Simulation summary

Formula & Symmetry & Theory & Result \\
\hline
cubic TaTc intermetallic & Pm-3m, #221 & r²SCAN+rVV10 & unit cell volume (Z = 1) 31.64 Å³; volume per atom 15.82 Å³ \\
tetragonal hafnium nickel silicide HfNi$_{2}$Si$_{3}$ & I4/mmm, #139 & DFT-r2SCAN & cell volume V (24 atoms) 330.0 Å³; volume per atom 13.75 Å³ \\
orthorhombic magnesium vanadium oxide MgVO$_{3}$ & Cmcm, #63 & SevenNet-0 (machine-learned potential) & volume of the conventional unit cell (20 atoms) 290.3 Å³ \\
tetragonal ZnHf$_{4}$In$_{5}$ intermetallic & P4/mmm, #123 & MACE-MPA-0 (machine-learned potential) & volume of the unit cell (10 atoms) 213.4 Å³ \\